Simulation summary

Calculations on Mg3ZnO4 [P-43m] with rigid-ion Morse (force field) yield a unit cell volume (8 atoms) of 96.02 Å³ and a volume per atom of 12.00 Å³.
With DFT-r2SCAN, we obtain for MnNi2Zn2 [R-3m] a conventional cell volume (hexagonal axes, 30 atoms) of 366.3 Å³.
Calculations on Li2AgF3 [C2/m] with BLYP (remark: doubtful: it relaxed to a cell whose proportions differ from the given one's by over 8%) yield a unit cell volume (Z = 4) of 285.1 Å³ and a volume per atom of 11.88 Å³.
With HISS, we obtain for Ba4SbSe2Br [I4/mmm] a cell volume V (Z = 2) of 624.2 Å³ and a volume per atom of 39.01 Å³.
Calculations on Rb2Au2SeS3 [Amm2] with DFT-PBEsol yield a cell volume V of 428.2 Å³, a number of formula units Z of 2 and a volume per atom of 26.76 Å³.
Calculations on rhombohedral CaCdSe2 [R-3m, #166] with r2SCAN+rVV10 yield a unit cell volume (hexagonal axes) of 290.6 Å³, a number of formula units Z of 3 and a volume per atom of 24.22 Å³.
With r2SCAN+rVV10, we obtain for monoclinic Br8Cd3Li2 [C2/m, #12] a cell volume V (26 atoms) of 711.4 Å³ and a volume per atom of 27.36 Å³.
With DFT-HSE06, we obtain for orthorhombic tridymite (O2Si) [C2221, #20] a unit cell volume (24 atoms) of 371.8 Å³ and a volume per atom of 15.49 Å³.
Calculations on tetragonal Be4Te5Zn [I-4m2, #119] with DFT-HSE06 yield a unit cell volume of 472.6 Å³ and a number of formula units Z of 2.
Calculations on GeSe [P63/mmc] with DFT (LDA) yield a cell volume of 86.07 Å³, a number of formula units Z of 2 and a volume per atom of 21.52 Å³.
With PET-OMat-S (machine-learned potential), we obtain for orthorhombic Co4Nb5Ni2Ti [Imm2, #44] a unit cell volume (24 atoms) of 340.3 Å³.
Calculations on tetragonal Ag2S4SnZn [I-42m, #121] with DFT-HSE06 yield a cell volume V of 371.1 Å³ and a number of atoms in the cell of 16.
With DFT-r2SCAN, we obtain for monoclinic O4PY [P21/c, #14] a cell volume (24 atoms) of 272.2 Å³.
Calculations on triclinic CuF2Hf [P1, #1] with DFT-r2SCAN yield a cell volume (Z = 20) of 1037 Å³ and a volume per atom of 12.96 Å³.
With DFT (LDA), we obtain for InGa2AlP4 [Cm] a unit cell volume of 339.7 Å³, a number of formula units Z of 2 and a volume per atom of 21.23 Å³.
Calculations on orthorhombic Ru3W [Pmm2, #25] with DFT-r2SCAN yield a unit cell volume (Z = 1) of 56.32 Å³.
Calculations on hexagonal DyHS [P-6m2, #187] with DFT-PBEsol yield a cell volume (3 atoms) of 43.15 Å³ and a volume per atom of 14.38 Å³.
With CHGNet 0.3.0 (machine-learned potential), we obtain for orthorhombic AsIn3P2 [Imm2, #44] a unit-cell volume of 329.9 Å³, a number of atoms in the cell of 12 and a volume per atom of 27.49 Å³.
With PBEsol0, we obtain for rhombohedral Al2As4Ga3P [R3m, #160] a unit cell volume (hexagonal axes) of 655.5 Å³ and a number of atoms in the cell of 30.
Calculations on rhombohedral Al8CuFe6Pd [R3m, #160] with DFT-r2SCAN yield a unit-cell volume (hexagonal axes, 48 atoms) of 631.7 Å³.
Calculations on monoclinic O8Te3Zn2 [C2/c, #15] with DFT-r2SCAN yield a conventional cell volume of 767.5 Å³ and a number of formula units Z of 4.
Calculations on Cd3ZnTe4 [Pmm2] with DFT-r2SCAN yield a cell volume V of 267.7 Å³, a number of formula units Z of 1 and a volume per atom of 33.47 Å³.
Calculations on antifluorite BBe2 [Fm-3m, #225] with PET-OMat-S (machine-learned potential) yield a cell volume of 96.12 Å³ and a number of formula units Z of 4.
With DFT-r2SCAN, we obtain for tetragonal AlBeO4V [P4122, #91] a volume of the conventional unit cell of 240.2 Å³ and a number of formula units Z of 4.